Simulation summary

monoclinic Y4RuRh (C2/c), 99Ru Mössbauer spectrum by r2SCAN → isomer shift against Ru metal (Ru) 0.17 mm/s, quadrupole coupling (Ru) -1.00 mm/s, field gradient Vzz (Ru) -12.9 ×10²¹ V/m², field gradient's asymmetry (Ru) 0.18